First-principles data

YSc<sub>2</sub>Se<sub>3</sub> (space group P-3m1) / anisotropic Eliashberg theory in r2SCAN / anisotropic Eliashberg T<sub>c</sub> (r2SCAN): 9.4 K
Zr2Nb2In (space group P4/nmm) / anisotropic Eliashberg theory in r2SCAN / anisotropic Eliashberg T<sub>c</sub> (r2SCAN): 10.7 K
Ca4Cu (space group C2/m) / anisotropic Eliashberg theory in r2SCAN / anisotropic Eliashberg T<sub>c</sub> (r2SCAN): 0.0 K
RaAg (space group Cmcm) / anisotropic Eliashberg theory in r2SCAN / anisotropic Eliashberg T<sub>c</sub> (r2SCAN): 0.0 K